Simulation summary

Calculations on LiNb<sub>2</sub>Ru<sub>3</sub> (P-3m1) with G0W0@r²SCAN yield a τ<sub>e</sub> at 2 eV (G₀W₀) of 17.1 fs, a λ<sub>IMFP</sub> of electrons at an energy of 2 eV (G0W0) of 4.6 nm, a λ<sub>IMFP</sub> of electrons at an energy of 5 eV (G0W0) of 1.6 nm, an inelastic lifetime τ of 2 eV holes in the G0W0 approximation of 10.4 fs and an inelastic scattering length of holes at 2 eV in the G0W0 approximation of 3.27 nm.
With G0W0@r²SCAN, we obtain for Au3Sn2Sb (P63/mmc) (start: r²SCAN) a τ<sub>e</sub> at 2 eV (G₀W₀) of 10.5 fs, a λ<sub>IMFP</sub> of electrons at an energy of 2 eV (G0W0) of 11.5 nm, an inelastic lifetime τ of 2 eV holes in the G0W0 approximation of 10.5 fs, an inelastic scattering length of holes at 2 eV in the G0W0 approximation of 8.7 nm and a λ<sub>IMFP</sub> of electrons at an energy of 5 eV (G0W0) of 1.5 nm.
Calculations on MgTaN2 (P63/mmc) with G0W0@r²SCAN yield a τ<sub>e</sub> at 2 eV (G₀W₀) of 0.9 fs, a λ<sub>IMFP</sub> of electrons at an energy of 2 eV (G0W0) of 0.5 nm, a λ<sub>IMFP</sub> of electrons at an energy of 5 eV (G0W0) of 0.6 nm, an inelastic lifetime τ of 2 eV holes in the G0W0 approximation of 5.8 fs and an inelastic scattering length of holes at 2 eV in the G0W0 approximation of 1.5 nm.
With G0W0@r²SCAN, we obtain for AgAsSe<sub>2</sub> (R-3m) a τ<sub>e</sub> at 2 eV (G₀W₀) of 21.6 fs, a λ<sub>IMFP</sub> of electrons at an energy of 2 eV (G0W0) of 15.1 nm, a λ<sub>IMFP</sub> of electrons at an energy of 5 eV (G0W0) of 2.2 nm, an inelastic lifetime τ of 2 eV holes in the G0W0 approximation of 18.8 fs and an inelastic scattering length of holes at 2 eV in the G0W0 approximation of 14.2 nm.
Calculations on AlB2-type YB2 (P6/mmm) with G0W0@r²SCAN yield a τ<sub>e</sub> at 2 eV (G₀W₀) of 4.8 fs, a λ<sub>IMFP</sub> of electrons at an energy of 2 eV (G0W0) of 4.2 nm, a λ<sub>IMFP</sub> of electrons at an energy of 5 eV (G0W0) of 2.2 nm, an inelastic lifetime τ of 2 eV holes in the G0W0 approximation of 4.6 fs and an inelastic scattering length of holes at 2 eV in the G0W0 approximation of 2.0 nm.